Calculated properties

With a fit to the RPA's screening (on r2SCAN's bands), we obtain for orthorhombic CdZn2S3 (No. 36) a screening parameter μ of 1.26 Å⁻¹.